NbO2I (space group Pnma, orthorhombic) by r2SCAN+rVV10 => energy above the ground-state hull 0.0 meV atom⁻¹, cohesive energy per atom 5.71 eV atom⁻¹, density 5.42 g/cm3, formation energy with SOC -2.230 eV atom⁻¹
C32H22Cl2N2O4Pd (space group P-1, triclinic) by r2SCAN+rVV10 => energy above the ground-state hull 209 meV atom⁻¹, cohesive energy per atom 5.34 eV atom⁻¹, density 1.73 g/cm3
Li3TeSe3Cl (space group R3m, rhombohedral) by r2SCAN+rVV10 => energy above the ground-state hull 47 meV atom⁻¹, cohesive energy per atom 3.14 eV atom⁻¹, density 3.46 g/cm3, formation energy with SOC -1.034 eV atom⁻¹
Ba2ZnNpO6 (space group Fm-3m) by DFT-r2SCAN => energy above the ground-state hull 0.0 meV atom⁻¹, cohesive energy per atom 5.64 eV atom⁻¹, density 7.65 g/cm3, formation energy with SOC -2.971 eV atom⁻¹
RbK2Mn2F7 (space group I4/mmm, tetragonal) by r2SCAN+U => energy above the ground-state hull 0.0 meV atom⁻¹, density 3.52 g/cm3
helvite (Be3Mn4Si3O12S) by r2SCAN+U => energy above the ground-state hull 0.0 meV atom⁻¹, density 3.23 g/cm3 [measured: density 3.32 g/cm³ (helvite)]
NaCaDyF6 (space group P3) by DFT-r2SCAN (remark: 4f levels left out) => energy above the ground-state hull 0.0 meV atom⁻¹, density 5.20 g/cm3
MgMn6(PO4)6 (space group P1) by r2SCAN+U => energy above the ground-state hull 94 meV atom⁻¹, density 3.14 g/cm3
K3TlCu2F9 (space group C2, monoclinic) by r2SCAN+U => energy above the ground-state hull 81 meV atom⁻¹, density 4.54 g/cm3, formation energy with SOC -2.342 eV atom⁻¹
SrY2Te4 (space group Cmcm, orthorhombic) by r2SCAN+rVV10 => energy above the ground-state hull 13 meV atom⁻¹, cohesive energy per atom 4.73 eV atom⁻¹, density 5.39 g/cm3, formation energy with SOC -1.767 eV atom⁻¹
HgPdSe2 (space group C2/m) by r2SCAN+rVV10 => energy above the ground-state hull 35 meV atom⁻¹, cohesive energy per atom 2.96 eV atom⁻¹, density 8.32 g/cm3, formation energy with SOC -0.312 eV atom⁻¹
NaTl(SO4)2 (space group C2/m, monoclinic) by DFT-r2SCAN => energy above the ground-state hull 0.0 meV atom⁻¹, cohesive energy per atom 4.12 eV atom⁻¹, density 4.29 g/cm3, formation energy with SOC -1.463 eV atom⁻¹
CdPH (space group Ama2, orthorhombic) by DFT-r2SCAN => energy above the ground-state hull 20 meV atom⁻¹, cohesive energy per atom 2.36 eV atom⁻¹, density 4.33 g/cm3
MgP4O11 (space group Cmce) by DFT-r2SCAN => energy above the ground-state hull 0.0 meV atom⁻¹, cohesive energy per atom 5.31 eV atom⁻¹, density 2.51 g/cm3
CsFePO4 (space group P2_1, monoclinic) by r2SCAN+U => energy above the ground-state hull 0.0 meV atom⁻¹, density 4.01 g/cm3
YCrBr6 (space group C2, monoclinic) by r2SCAN+U+rVV10 => energy above the ground-state hull 22 meV atom⁻¹, density 4.24 g/cm3
KUOS2 (space group P2_1/m, monoclinic) by r2SCAN+rVV10 => energy above the ground-state hull 60 meV atom⁻¹, cohesive energy per atom 5.31 eV atom⁻¹, density 4.78 g/cm3, formation energy with SOC -2.143 eV atom⁻¹
Cs2CuMoS4 (space group Fddd, orthorhombic) by r2SCAN+rVV10 => energy above the ground-state hull 11 meV atom⁻¹, cohesive energy per atom 4.03 eV atom⁻¹, density 3.90 g/cm3
RbLiBeH4 (space group P21/m) by DFT-r2SCAN => energy above the ground-state hull 14 meV atom⁻¹, cohesive energy per atom 2.56 eV atom⁻¹, density 2.02 g/cm3
KIBr4 (space group I4/mcm, tetragonal) by r2SCAN+rVV10 => energy above the ground-state hull 0.0 meV atom⁻¹, cohesive energy per atom 2.10 eV atom⁻¹, density 3.76 g/cm3, formation energy with SOC -0.719 eV atom⁻¹
Fr3Ni2F7 (space group I4/mmm, tetragonal) by r2SCAN+U => energy above the ground-state hull 51 meV atom⁻¹, density 7.13 g/cm3, formation energy with SOC -2.586 eV atom⁻¹
TlSrPO4 (space group P2_1/m, monoclinic) by r2SCAN+rVV10 => energy above the ground-state hull 84 meV atom⁻¹, cohesive energy per atom 5.31 eV atom⁻¹, density 5.39 g/cm3, formation energy with SOC -2.535 eV atom⁻¹
Cs6Bi4O9 (space group P-1) by DFT-r2SCAN => energy above the ground-state hull 9 meV atom⁻¹, cohesive energy per atom 3.50 eV atom⁻¹, density 6.05 g/cm3, formation energy with SOC -1.388 eV atom⁻¹
Sr2CaWO6 (space group Pmmn, orthorhombic) by DFT-r2SCAN => energy above the ground-state hull 65 meV atom⁻¹, cohesive energy per atom 6.06 eV atom⁻¹, density 5.77 g/cm3, formation energy with SOC -2.988 eV atom⁻¹
Ba2Ag2TeSeF2 (space group P4mm, tetragonal) by DFT-r2SCAN => energy above the ground-state hull 4 meV atom⁻¹, cohesive energy per atom 4.28 eV atom⁻¹, density 6.41 g/cm3, formation energy with SOC -2.231 eV atom⁻¹
Rb3Sr2NpO6 (space group C2/m, monoclinic) by DFT-r2SCAN => energy above the ground-state hull 0.0 meV atom⁻¹, cohesive energy per atom 4.90 eV atom⁻¹, density 5.68 g/cm3, formation energy with SOC -2.643 eV atom⁻¹
Ca3PuO6 (space group R-3) by r2SCAN+U => energy above the ground-state hull 0.0 meV atom⁻¹, density 5.09 g/cm3
K2Cu(SO4)Cl2 (space group Pnma, orthorhombic) by r2SCAN+U => energy above the ground-state hull 0.0 meV atom⁻¹, density 2.67 g/cm3 [measured: density 2.678 g/cm³ (chlorothionite, calculated from cell, X-ray cell)]
AlGeTe3 (space group P-31m, trigonal) by r2SCAN+rVV10 => energy above the ground-state hull 0.0 meV atom⁻¹, cohesive energy per atom 3.36 eV atom⁻¹, density 5.37 g/cm3, formation energy with SOC -0.289 eV atom⁻¹
Cd2PbSiAs4 (space group I-4, tetragonal) by r2SCAN+rVV10 => energy above the ground-state hull 56 meV atom⁻¹, cohesive energy per atom 2.96 eV atom⁻¹, density 5.95 g/cm3, formation energy with SOC -0.097 eV atom⁻¹
La4Y4Sc (space group I4/mmm, tetragonal) by DFT-r2SCAN => energy above the ground-state hull 62 meV atom⁻¹, cohesive energy per atom 3.96 eV atom⁻¹, density 5.11 g/cm3
Tl2RuBr6 (space group P4/mnc, tetragonal) by r2SCAN+rVV10 => energy above the ground-state hull 0.0 meV atom⁻¹, cohesive energy per atom 2.93 eV atom⁻¹, density 6.27 g/cm3, formation energy with SOC -0.639 eV atom⁻¹